DFT results

According to r²SCAN, V2Mn3Al in Cmmm has a cell volume of 164.2 Å³, a number of atoms in the cell of 12 and a volume per atom of 13.68 Å³.
According to r²SCAN, KNaLiAs in P-3m1, no. 164 has a cell volume of 202.9 Å³, a number of formula units Z of 2 and a volume per atom of 25.36 Å³.
According to MACE-MPA-0 (machine-learned potential), CsCl-type RbBr has a cell volume of 73.45 Å³, a number of formula units Z of 1 and a volume per atom of 36.72 Å³.
According to r²SCAN+rVV10, C14H14Cl2N2OZn in P-1 has a cell volume of 710.6 Å³, a number of formula units Z of 2 and a volume per atom of 10.45 Å³.
At the PBE level, GdLuN2 in R-3m shows a cell volume (hexagonal axes, Z = 3) of 173.6 Å³ and a volume per atom of 14.47 Å³.
At the r²SCAN+rVV10 level, Mn4TlAl in Cmmm, no. 65 shows a cell volume (12 atoms) of 153.6 Å³ and a volume per atom of 12.80 Å³.
At the HSE06 level, InO in I4/mmm, no. 139 shows a cell volume of 145.3 Å³ and a number of formula units Z of 4.
At the SCAN level, WSiC2 in P-4m2 shows a cell volume (4 atoms) of 46.86 Å³.
At the PBE level, L10 PdPt in P4/mmm shows a cell volume (Z = 1) of 30.78 Å³ and a volume per atom of 15.39 Å³.
According to PET-OMAD-S (machine-learned potential), CdPbAs2 in P-4m2, no. 115 has a cell volume of 117.8 Å³ and a number of atoms in the cell of 4.
According to r²SCAN, Mg4TiN4 in Cmcm, no. 63 has a cell volume (Z = 4) of 437.4 Å³.
According to r²SCAN+U, CsNiAsO4 in R-3, no. 148 has a cell volume (hexagonal axes) of 693.8 Å³ and a number of atoms in the cell of 42.